Simulation summary

compound	space group	method	chroma C*	lightness L*	redness a*	yellowness b*	least plasma energy over polarisations [eV]	ratio of the second-greatest to the greatest of the three principal plasma energies
titanium telluride (Ti5Te4)	I4/m, no. 87	r²SCAN+rVV10	12	71	0.00	12	0.96	0.67